Calculations on Hf2Ru3In (#123) with DFT-r2SCAN yield an E_f of -0.64 eV atom⁻¹.

With mBEEF, we obtain for Mo2ReSSe5 (#8) (remark: doubtful: it includes the strain energy of another functional's geometry) an E_f of -0.41 eV atom⁻¹.

Calculations on NaBrCl3 (#1) with r2SCAN+rVV10 yield an E_f of -0.88 eV atom⁻¹.

Calculations on CsTlCu2Br3Cl (#1) with SOGGA (remark: doubtful: it includes the strain energy of another functional's geometry) yield an E_f of -0.83 eV atom⁻¹.